Zr22.3Al7.1Ta4.4O66.2 glass was studied in r²SCAN (remark: a learned potential made the glass), where its ε(0) equals 21.203.
SrRh2B2 in Fddd was studied in r²SCAN, where its rms vibrational amplitude of Sr in the a direction at 298 K equals 0.082 angstrom, its r.m.s. amplitude of vibration of strontium parallel to the b axis at 298 K equals 0.077 angstrom, its root-mean-square displacement of strontium along the c axis at 298 K equals 0.093 angstrom, its rms vibrational amplitude of Rh in the a direction at 298 K equals 0.066 angstrom, its r.m.s. amplitude of vibration of rhodium parallel to the b axis at 298 K equals 0.061 angstrom and its root-mean-square displacement of rhodium along the c axis at 298 K equals 0.063 angstrom.
Mg replacing Pt (site 2 of 2) in FePt3 in P4/mmm (1 in 24) was studied in PBEsol+DMFT, where its largest long-lived d-shell local moment in the paramagnetic state equals 2.887 Bohr magnetons and its largest instantaneous d-shell moment m_inst equals 3.030 Bohr magnetons.
Within PBEsol+DMFT, CrRh2Sn in P4/mmm is found to have a largest long-lived d-shell local moment in the paramagnetic state of 3.757 Bohr magnetons and a largest instantaneous d-shell moment m_inst of 3.944 Bohr magnetons.